First-principles data

Task: estimate the r2SCAN+rVV10 with HSE06 band edges result for N on Te's site in CsTmZnTe3 [Cmcm] (site 8f at 0 0.38 0.55) (remark: further charges may be stable; 4f levels left out).
Answer: transition level ε(-/+) measured from the VBM 0.11 eV and transition level ε(-/+) measured down from the CBM 1.98 eV

Task: estimate the r2SCAN+U result for monoclinic Na2Ni3P2O10H2 [C2/m].
Answer: second-order elastic constant C46 -8.8 GPa